Computed values

Q: What does HSE12s+SOC give for tetragonal Sn$_3$Mo$_4$Sc$_4$Ge (space group I4mm)?
A: The conventional cell volume (24 atoms) is 464.9 Å³.

Q: What does PET-OMAD-S (machine-learned potential) give for YZrAs (space group I4/mmm)?
A: The conventional cell volume is 257.2 Å³, the number of formula units Z is 4 and the volume per atom is 21.43 Å³.